CuBO3 [R-3c, No. 167] by r2SCAN → unit cell volume (hexagonal axes) 254.7 Å³, number of formula units Z 6
stannite Cu2ZnGeTe4 by r2SCAN → cell volume 435.4 Å³, number of formula units Z 2
Cd2SnGeS6 [R3] by rev-vdW-DF2 → unit cell volume (hexagonal axes, 30 atoms) 642.3 Å³
ZrPtS3Te [P3m1, No. 156] by LDA → cell volume V (Z = 1) 127.2 Å³
Sr2TiZrO6 [P4/mmm, No. 123] by PBEsol → unit cell volume (10 atoms) 130.3 Å³, volume per atom 13.03 Å³
ZrRu2Ge [Fm-3m, No. 225] by PBEsol → unit cell volume 239.8 Å³, number of formula units Z 4
Ba2MgAl2As4 [C2/m, No. 12] by r2SCAN → cell volume 463.6 Å³, number of formula units Z 2
PbSi5Ge6 [P3m1] by r2SCAN → unit-cell volume 273.4 Å³, number of atoms in the cell 12